Q: What does r²SCAN give for Mg6AgAl2 (space group P-62m)?
A: The formation energy is -0.05 eV per atom.